Crystal	Space group	Case	Theory	WF [eV]
ordered Hf₀.₂Zr₀.₈C	I4/mmm	(1 0 1) surface, half a layer of C termination above Zr, C and Hf	r²SCAN	3.6
Zr6ZnIn5	Cmmm	(132) surface	r²SCAN	4.2